Computed values

half-Heusler MgCuSn; r2SCAN; shear modulus of elasticity 41 GPa; E-modulus 104 GPa
Mg4Pd2Au3 (C2/m); r2SCAN; shear modulus of elasticity 39.0 GPa; E-modulus 104 GPa; Poisson's ratio (μ) 0.34; ρ 9.99 g/cm3; bulk modulus −V(∂P/∂V) 106 GPa; Ranganathan–Ostoja-Starzewski anisotropy index 1.7
V<sub>2</sub>Pd<sub>5</sub>Cu (Cmmm); r2SCAN; shear modulus of elasticity 78 GPa; E-modulus 204 GPa
HfZrSe2S4 (Pm); r²SCAN+rVV10; shear modulus of elasticity 25 GPa; E-modulus 63 GPa
MgMnGa2 (P4/mmm); r2SCAN; shear modulus of elasticity 38.2 GPa; E-modulus 97.4 GPa; Poisson's ratio (μ) 0.27; ρ 5.60 g/cm3; bulk modulus −V(∂P/∂V) 71.5 GPa; Ranganathan–Ostoja-Starzewski anisotropy index 0.42
BaSc<sub>3</sub>Os<sub>2</sub>Ge (P4/nmm); r2SCAN; shear modulus of elasticity 35 GPa; E-modulus 88 GPa
LaMg2Ni (Cmcm); r2SCAN; shear modulus of elasticity 17.6 GPa; E-modulus 47.6 GPa; Poisson's ratio (μ) 0.35; ρ 4.58 g/cm3; bulk modulus −V(∂P/∂V) 53.3 GPa; Ranganathan–Ostoja-Starzewski anisotropy index 6.9
Hf(AsO<sub>4</sub>)F (C2/m); r2SCAN; shear modulus of elasticity 58.3 GPa; E-modulus 152 GPa; Poisson's ratio (μ) 0.30; ρ 6.24 g/cm3; bulk modulus −V(∂P/∂V) 125 GPa; Ranganathan–Ostoja-Starzewski anisotropy index 1.5
YReB<sub>2</sub> (Pnma); r2SCAN; shear modulus of elasticity 143 GPa; E-modulus 351 GPa
Nb<sub>2</sub>Ir<sub>2</sub>Au (P4/mbm); r2SCAN; shear modulus of elasticity 63.4 GPa; E-modulus 174 GPa; Poisson's ratio (μ) 0.37; ρ 15.1 g/cm3; bulk modulus −V(∂P/∂V) 228 GPa; Ranganathan–Ostoja-Starzewski anisotropy index 0.76
Ca<sub>3</sub>Lu<sub>4</sub>O<sub>9</sub> (R3); r2SCAN; shear modulus of elasticity 54.2 GPa; E-modulus 143 GPa; Poisson's ratio (μ) 0.32; ρ 6.96 g/cm3; bulk modulus −V(∂P/∂V) 134 GPa; Ranganathan–Ostoja-Starzewski anisotropy index 0.89
FePt<sub>3</sub>Sb<sub>8</sub> (P2/m); r2SCAN; shear modulus of elasticity 53.9 GPa; E-modulus 138 GPa; Poisson's ratio (μ) 0.27; ρ 9.64 g/cm3; bulk modulus −V(∂P/∂V) 101 GPa; Ranganathan–Ostoja-Starzewski anisotropy index 1.3